the V-W-Mo compound VWMo$_6$ in P4/mmm was studied in DFT-r2SCAN, where its Tc with μ* = 0.10 equals 0.16 K and its Tc with μ* = 0.16 equals 0.00 K. MgTiRh in P4/nmm was studied in DFT-r2SCAN, where its Tc with μ* = 0.10 equals 0.00 K and its Tc with μ* = 0.16 equals 0.00 K. Within DFT-r2SCAN, Ta3W in Immm is found to have a Tc with μ* = 0.10 of 2.4 K and a Tc with μ* = 0.16 of 0.83 K. iridium aluminum germanide (IrAl$_4$Ge) in I4$_1$/amd was studied in PBEsol+SOC, where its Tc with μ* = 0.10 equals 0.23 K and its Tc with μ* = 0.16 equals 0.00 K.